compound, space group, case, method, remark, Seebeck coefficient at 900 K (doping 1e+18 per cm³) [μV/K], Seebeck coefficient at 900 K (doping 1e+19 per cm³) [μV/K], Seebeck coefficient at 900 K (doping 1e+20 per cm³) [μV/K], Seebeck coefficient at 900 K (doping 1e+21 per cm³) [μV/K]
Cu2HgSiS4, I-42m, positive charge carriers (holes), r²SCAN+SOC, "The undoped crystal's own electrons and holes change the coefficient by 10 μV/K or more up to 10¹⁸ per cm³ at 600 K and up to 10¹⁹ at 900 K, and the second set's often at heavier doping and lower temperature too. Those values, of which some even have their sign reversed, hang on the gap, and on giving electrons and holes the same relaxation time. r2SCAN usually makes a gap too narrow. HSE06 gives these bands a gap of 1.56 eV", -162, 478, 416, 226